Calculations on Ta₄NiP (P4/mcc) with PBEsol+SOC yield a median phonon energy weighted by contribution to the resistivity at 77 K of 14 meV. With DFT (r2SCAN), we obtain for HfZr₂C₃ (P3̄m1) a median phonon energy weighted by contribution to the resistivity at 77 K of 19 meV. With DFT (r2SCAN), we obtain for V₃GeC (Cmcm) a median phonon energy weighted by contribution to the resistivity at 77 K of 19 meV. Calculations on TaPt₃ (Pmmn) with DFT (r2SCAN) yield a median phonon energy weighted by contribution to the resistivity at 77 K of 12 meV.